r2SCAN+rVV10 predicts that orthorhombic HgCd2Se2S [Cmc21] has a heat capacity C_v at 50 K of 66.6 J/(mol K), a heat capacity C_v at 100 K of 108.0 J/(mol K), a heat capacity C_v at 200 K of 135.6 J/(mol K), a heat capacity C_v at 298 K of 142.8 J/(mol K), a heat capacity C_v at 600 K of 148.2 J/(mol K) and a heat capacity C_v at 1000 K of 148.8 J/(mol K).
DFT-r2SCAN gives monoclinic K2SrP2O6 [C2/m] a heat capacity C_v at 50 K of 56 J/(mol K), a heat capacity C_v at 100 K of 117 J/(mol K), a heat capacity C_v at 200 K of 173 J/(mol K), a heat capacity C_v at 298 K of 202 J/(mol K), a heat capacity C_v at 600 K of 246 J/(mol K) and a heat capacity C_v at 1000 K of 263 J/(mol K).
r2SCAN+rVV10 predicts that monoclinic Ge2SeS3 [Cm] has a heat capacity C_v at 50 K of 45.6 J/(mol K), a heat capacity C_v at 100 K of 79.8 J/(mol K), a heat capacity C_v at 200 K of 118.2 J/(mol K), a heat capacity C_v at 298 K of 133.2 J/(mol K), a heat capacity C_v at 600 K of 145.2 J/(mol K) and a heat capacity C_v at 1000 K of 148.2 J/(mol K).
DFT-r2SCAN gives rhombohedral CaLaNS [R3m] a heat capacity C_v at 50 K of 19.6 J/(mol K), a heat capacity C_v at 100 K of 51.2 J/(mol K), a heat capacity C_v at 200 K of 80.4 J/(mol K), a heat capacity C_v at 298 K of 90.0 J/(mol K), a heat capacity C_v at 600 K of 97.2 J/(mol K) and a heat capacity C_v at 1000 K of 98.8 J/(mol K).
DFT-r2SCAN gives monoclinic EuTiO3Cl [C2/m] a heat capacity C_v at 50 K of 23.4 J/(mol K), a heat capacity C_v at 100 K of 58.8 J/(mol K), a heat capacity C_v at 200 K of 100.8 J/(mol K), a heat capacity C_v at 298 K of 121.2 J/(mol K), a heat capacity C_v at 600 K of 141.0 J/(mol K) and a heat capacity C_v at 1000 K of 146.4 J/(mol K).
DFT-r2SCAN gives triclinic Dy2Zn(SO4)2(TeO3)2 [P-1] a heat capacity C_v at 50 K of 78 J/(mol K), a heat capacity C_v at 100 K of 181 J/(mol K), a heat capacity C_v at 200 K of 300 J/(mol K), a heat capacity C_v at 298 K of 372 J/(mol K), a heat capacity C_v at 600 K of 466 J/(mol K) and a heat capacity C_v at 1000 K of 500 J/(mol K).
r2SCAN+rVV10 gives orthorhombic La2Se3 [Pnma] a heat capacity C_v at 50 K of 52.0 J/(mol K), a heat capacity C_v at 100 K of 96.0 J/(mol K), a heat capacity C_v at 200 K of 116.5 J/(mol K), a heat capacity C_v at 298 K of 121.0 J/(mol K), a heat capacity C_v at 600 K of 123.5 J/(mol K) and a heat capacity C_v at 1000 K of 124.5 J/(mol K). Measurements on La2Se3 (I-43d) find a heat capacity of 125.6 J/(mol K) (298.15 K, low-temperature calorimetry).
r2SCAN+rVV10 predicts that Rb2CuBr3 [Pnma] has a heat capacity C_v at 50 K of 91.2 J/(mol K), a heat capacity C_v at 100 K of 129.0 J/(mol K), a heat capacity C_v at 200 K of 144.0 J/(mol K), a heat capacity C_v at 298 K of 147.0 J/(mol K), a heat capacity C_v at 600 K of 148.8 J/(mol K) and a heat capacity C_v at 1000 K of 149.4 J/(mol K).
r2SCAN+rVV10 predicts that InAlS3 [Cmc21] has a heat capacity C_v at 50 K of 26.0 J/(mol K), a heat capacity C_v at 100 K of 59.0 J/(mol K), a heat capacity C_v at 200 K of 95.5 J/(mol K), a heat capacity C_v at 298 K of 109.5 J/(mol K), a heat capacity C_v at 600 K of 120.5 J/(mol K) and a heat capacity C_v at 1000 K of 123.0 J/(mol K).
DFT-r2SCAN predicts that antiperovskite Dy3AlC has a heat capacity C_v at 50 K of 44.5 J/(mol K), a heat capacity C_v at 100 K of 79.0 J/(mol K), a heat capacity C_v at 200 K of 104.5 J/(mol K), a heat capacity C_v at 298 K of 114.0 J/(mol K), a heat capacity C_v at 600 K of 121.5 J/(mol K) and a heat capacity C_v at 1000 K of 123.5 J/(mol K).
DFT-r2SCAN predicts that Rb2PdF6 [P63mc] has a heat capacity C_v at 50 K of 68.4 J/(mol K), a heat capacity C_v at 100 K of 117.9 J/(mol K), a heat capacity C_v at 200 K of 168.3 J/(mol K), a heat capacity C_v at 298 K of 192.6 J/(mol K), a heat capacity C_v at 600 K of 215.1 J/(mol K) and a heat capacity C_v at 1000 K of 220.5 J/(mol K).
r2SCAN+U gives monoclinic Ca2NiPtO6 [P21/c] a heat capacity C_v at 50 K of 27 J/(mol K), a heat capacity C_v at 100 K of 83 J/(mol K), a heat capacity C_v at 200 K of 163 J/(mol K), a heat capacity C_v at 298 K of 200 J/(mol K), a heat capacity C_v at 600 K of 235 J/(mol K) and a heat capacity C_v at 1000 K of 244 J/(mol K).
DFT-r2SCAN gives orthorhombic CuMnZrS4 [Imma] a heat capacity C_v at 50 K of 42.0 J/(mol K), a heat capacity C_v at 100 K of 97.3 J/(mol K), a heat capacity C_v at 200 K of 145.6 J/(mol K), a heat capacity C_v at 298 K of 160.3 J/(mol K), a heat capacity C_v at 600 K of 170.8 J/(mol K) and a heat capacity C_v at 1000 K of 172.9 J/(mol K).
DFT-r2SCAN predicts that orthorhombic Pd3S [Cmcm] has a heat capacity C_v at 50 K of 34.0 J/(mol K), a heat capacity C_v at 100 K of 64.0 J/(mol K), a heat capacity C_v at 200 K of 86.4 J/(mol K), a heat capacity C_v at 298 K of 93.2 J/(mol K), a heat capacity C_v at 600 K of 98.0 J/(mol K) and a heat capacity C_v at 1000 K of 99.2 J/(mol K).
r2SCAN+U gives monoclinic CaW2O6 [C2/m] a heat capacity C_v at 50 K of 28.8 J/(mol K), a heat capacity C_v at 100 K of 72.0 J/(mol K), a heat capacity C_v at 200 K of 133.2 J/(mol K), a heat capacity C_v at 298 K of 168.3 J/(mol K), a heat capacity C_v at 600 K of 207.0 J/(mol K) and a heat capacity C_v at 1000 K of 217.8 J/(mol K).
r2SCAN+rVV10 predicts that cubic Ga7AlSb8 [F-43m] has a heat capacity C_v at 50 K of 141 J/(mol K), a heat capacity C_v at 100 K of 266 J/(mol K), a heat capacity C_v at 200 K of 354 J/(mol K), a heat capacity C_v at 298 K of 378 J/(mol K), a heat capacity C_v at 600 K of 394 J/(mol K) and a heat capacity C_v at 1000 K of 397 J/(mol K).